Simulation summary

MgCu$_{2}$Au$_{2}$ [C2/m] | DFT-r2SCAN | quadrupole coupling size (Cu): 5.05 MHz | highest NQR line (Cu): 2.81 MHz
MgZnPdO4 [Imma] | DFT-r2SCAN | quadrupole coupling size (Zn): 15.7 MHz | highest NQR line (Zn): 4.58 MHz
HgN$_{2}$I$_{2}$ [C2/m] | r2SCAN+rVV10 | quadrupole coupling size (I): 200 MHz | highest NQR line (I): 54.8 MHz
ABW-type RbAlSiO$_{4}$ | DFT-r2SCAN | quadrupole coupling size (Al): 0.933 MHz | highest NQR line (Al): 0.248 MHz | field gradient Vzz (Si): -0.27 ×10²¹ V/m² | field gradient's asymmetry (Si): 0.53
SrZn(CN2)2 [Cmcm] | DFT-r2SCAN | quadrupole coupling size (Zn): 7.91 MHz | highest NQR line (Zn): 2.21 MHz
CaCo$_{2}$Zn [R3m] | DFT-r2SCAN | quadrupole coupling size (Zn): 21.4 MHz | highest NQR line (Zn): 6.43 MHz
CsK$_{2}$MnCl$_{8}$ [P2/m] | r2SCAN+U+rVV10 | quadrupole coupling size (K): 1.91 MHz | highest NQR line (K): 0.967 MHz | field gradient Vzz (Mn): 0.28 ×10²¹ V/m² | field gradient's asymmetry (Mn): 0.37 | quadrupole coupling size (Mn): 2.23 MHz | highest NQR line (Mn): 0.651 MHz
CaMgSi [P-62m] | DFT-r2SCAN | quadrupole coupling size (Mg): 3.74 MHz | highest NQR line (Mg): 1.03 MHz
CsNbS$_{6}$ [Cc] | r2SCAN+rVV10 | quadrupole coupling size (Nb): 33.3 MHz | highest NQR line (Nb): 5.45 MHz
Zr$_{2}$NiRuBi$_{2}$ [I-42d] | DFT-r2SCAN | quadrupole coupling size (Ni): 1.04 MHz | highest NQR line (Ni): 0.521 MHz | field gradient Vzz (Ru): 0.60 ×10²¹ V/m² | field gradient's asymmetry (Ru): 0.00 | quadrupole coupling size (Ru): 6.66 MHz | highest NQR line (Ru): 2.00 MHz
NiRuTe$_{4}$ [P2$_{1}$/c] | DFT-r2SCAN | quadrupole coupling size (Ru): 52.1 MHz | highest NQR line (Ru): 15.5 MHz
Sr$_{2}$IrInC [P4/mmm] | DFT-r2SCAN | quadrupole coupling size (In): 185 MHz | highest NQR line (In): 30.8 MHz | field gradient Vzz (C): -5.86 ×10²¹ V/m² | field gradient's asymmetry (C): 0.00
YbFeTeO$_{6}$ [P-31c] | r2SCAN+U | quadrupole coupling size (O): 5.97 MHz | highest NQR line (O): 1.66 MHz
CsRbTl2Br4 [P2/m] | r2SCAN+rVV10 | quadrupole coupling size (Rb): 3.95 MHz | highest NQR line (Rb): 2.06 MHz
CsSrI$_{3}$ [Cmcm] | r2SCAN+rVV10 | quadrupole coupling size (Sr): 8.44 MHz | highest NQR line (Sr): 1.41 MHz
Na$_{2}$Zn$_{2}$O$_{3}$ [P4$_{3}$2$_{1}$2] | DFT-r2SCAN | quadrupole coupling size (Zn): 19.0 MHz | highest NQR line (Zn): 5.21 MHz
Ti$_{2}$NbIn [Cmcm] | DFT-r2SCAN | quadrupole coupling size (Nb): 18.7 MHz | highest NQR line (Nb): 3.07 MHz | field gradient Vzz (In): 2.59 ×10²¹ V/m² | field gradient's asymmetry (In): 0.37 | quadrupole coupling size (In): 48.3 MHz | highest NQR line (In): 7.96 MHz
NiInPuO$_{6}$ [P-31c] | r2SCAN+U | quadrupole coupling size (In): 11.1 MHz | highest NQR line (In): 1.85 MHz | field gradient Vzz (O): -6.13 ×10²¹ V/m² | field gradient's asymmetry (O): 0.72 | quadrupole coupling size (O): 3.80 MHz | highest NQR line (O): 1.05 MHz
LaTaRu2 [P4/mmm] | DFT-r2SCAN | quadrupole coupling size (Ta): 232 MHz | highest NQR line (Ta): 49.7 MHz | field gradient Vzz (Ru): 3.64 ×10²¹ V/m² | field gradient's asymmetry (Ru): 0.00 | quadrupole coupling size (Ru): 40.5 MHz | highest NQR line (Ru): 12.2 MHz
Hf$_{3}$Zr$_{3}$FeAl$_{2}$ [P-62m] | DFT-r2SCAN | quadrupole coupling size (Al): 11.0 MHz | highest NQR line (Al): 3.31 MHz
2H delafossite CuAlO$_{2}$ | DFT-r2SCAN | quadrupole coupling size (Al): 3.42 MHz | highest NQR line (Al): 1.03 MHz | field gradient Vzz (O): 3.42 ×10²¹ V/m² | field gradient's asymmetry (O): 0.00 | quadrupole coupling size (O): 2.12 MHz | highest NQR line (O): 0.635 MHz
MgPtZn [P-62m] | DFT-r2SCAN | quadrupole coupling size (Zn): 8.36 MHz | highest NQR line (Zn): 2.49 MHz
LaAu$_{8}$Zn$_{4}$ [I4/mmm] | DFT-r2SCAN | quadrupole coupling size (Zn): 6.53 MHz | highest NQR line (Zn): 1.75 MHz
RbBa(CO$_{3}$)F [P-6m2] | DFT-r2SCAN | quadrupole coupling size (O): 7.16 MHz | highest NQR line (O): 1.90 MHz | field gradient Vzz (F): -1.79 ×10²¹ V/m² | field gradient's asymmetry (F): 0.00
RbLiBaCl$_{4}$ [P2$_{1}$/m] | r2SCAN+rVV10 | quadrupole coupling size (Li): 0.037 MHz | highest NQR line (Li): 0.020 MHz | field gradient Vzz (Ba): -6.93 ×10²¹ V/m² | field gradient's asymmetry (Ba): 0.45 | quadrupole coupling size (Ba): 39.5 MHz | highest NQR line (Ba): 20.4 MHz
RbZn3(CO3)4 [R32] | DFT-r2SCAN | quadrupole coupling size (Zn): 7.46 MHz | highest NQR line (Zn): 2.18 MHz
Zr$_{2}$Pd$_{2}$Al [C2/c] | DFT-r2SCAN | quadrupole coupling size (Pd): 131 MHz | highest NQR line (Pd): 37.4 MHz | field gradient Vzz (Al): -0.79 ×10²¹ V/m² | field gradient's asymmetry (Al): 0.33 | quadrupole coupling size (Al): 2.79 MHz | highest NQR line (Al): 0.821 MHz
NaCuC$_{2}$ [P4/mmm] | DFT-r2SCAN | quadrupole coupling size (Cu): 96.7 MHz | highest NQR line (Cu): 48.4 MHz | field gradient Vzz (C): -5.08 ×10²¹ V/m² | field gradient's asymmetry (C): 0.00
Sr2Ir5B4 [Fmmm] | DFT-r2SCAN | quadrupole coupling size (B): 0.788 MHz | highest NQR line (B): 0.425 MHz
LiInTe$_{2}$ [Pna2$_{1}$] | r2SCAN+rVV10 | quadrupole coupling size (In): 13.1 MHz | highest NQR line (In): 2.16 MHz
Y2Rh4Cu2B [I4/mmm] | DFT-r2SCAN | quadrupole coupling size (Cu): 5.86 MHz | highest NQR line (Cu): 2.93 MHz | field gradient Vzz (B): 1.07 ×10²¹ V/m² | field gradient's asymmetry (B): 0.00 | quadrupole coupling size (B): 1.05 MHz | highest NQR line (B): 0.524 MHz
PtCu4Zn4 [I4/mmm] | DFT-r2SCAN | quadrupole coupling size (Zn): 4.18 MHz | highest NQR line (Zn): 1.15 MHz